DFT results

Crystal & Symmetry & System & Functional & Remark & Result \\
\hline
LaRuIrAsP & C222₁, no. 20 & - & HSE06 & - & computed band-gap energy 0.00 eV \\
Y₂Au₃Al₆ & P6̄2m, no. 189 & - & r²SCAN & - & average Bader volume of Y 16.3 Å3; average Bader volume of Au 37.0 Å3; average Bader volume of Al 12.1 Å3 \\
LiVP2O7 & P21 & - & HSE06 & - & largest unsigned sphere-projected magnetic moment among vanadium sites 1.55 μ_B \\
Zr2Ni4GaSb & P-3m1 & - & r²SCAN & - & occupation n_4p per Ga atom 2.6; occupied Ga 4p band center relative to the Fermi level -3.12 eV; occupation n_5s per Sb atom 1.5; occupied Sb 5s band center relative to the Fermi level -10.88 eV; occupation n_5p per Sb atom 3.7; occupied Sb 5p band center relative to the Fermi level -4.42 eV \\
Ta₂Pt₉In & P4/mmm, no. 123 & neutral Pt-site vacancy (V(Pt)) (site 2 of 4), 24-atom simulation cell, with respect to the elemental phases & r2SCAN+SOC & doubtful: it includes the strain energy of another functional's geometry & energy of formation 1.83 eV \\
Ti₁₀GeSb₆ & P3̄1m, no. 162 & - & r²SCAN & - & occupation n_3d per Ti atom 3.1; occupied Ti 3d band center relative to the Fermi level -1.75 eV; occupation n_4s per Ge atom 1.4; occupied Ge 4s band center relative to the Fermi level -9.11 eV; occupation n_4p per Ge atom 3.1; occupied Ge 4p band center relative to the Fermi level -3.08 eV \\
Ge₃Te₂Se & P3m1, no. 156 & - & HSE06 with spin-orbit coupling where it matters, over all directions & - & conduction-band effective mass 0.19 m0 \\
Mg2Ag5Zn2 & P-6m2 & - & r²SCAN & - & ρ_calc 7.83 g/cc \\
C₆H₆CuN₈O₄(101̄) slab & P2₁/c, no. 14 & outermost layer OH, subsurface N, from the bulk band edges & HSE06 & - & E_vac − E_CBM 3.07 eV \\
Hf3TiO8 & P-1 & at 600 K & r²SCAN & - & phonon frequency below which 50% of the heat is carried 69 cm-1; phonon frequency below which 90% of the heat is carried 418 cm-1 \\
Mn(SeO₃)₂ & P2₁/c, no. 14 & 300 K & r2SCAN+U & - & lattice component of thermal conductivity (κ_l) 12 W/mK; isotopically pure κ_ph 12 W/mK; lattice thermal conductivity of a polycrystal with 100 nm grains 6.6 W/mK; lattice thermal diffusivity 5.5 mm²/s; C_V 2.14 MJ/(m³ K); heat-capacity-weighted anharmonic linewidth (% of frequency) 1.1 \\
NaDySe2 & R-3m & Na vacancy & r2SCAN+rVV10 with HSE06 band edges & further charges may be stable; 4f levels left out & (0/1-) thermodynamic transition level above the valence band edge 0.06 eV; (0/1-) thermodynamic transition level below the conduction band edge 2.56 eV \\